Within r2SCAN+U, InMg₂MoO₆ (space group P1) is found to have a barrier height for polarisation switching, upper bound of 92.8 meV per atom.